First-principles data

Task: estimate the r2SCAN meta-GGA result for Ni14GaAs (space group P4/mmm).
Answer: As 4s orbital occupancy per atom 1.7, mean energy of the filled arsenic 4s states measured from the Fermi level -12.68 eV, As 4p orbital occupancy per atom 3.7 and mean energy of the filled arsenic 4p states measured from the Fermi level -5.77 eV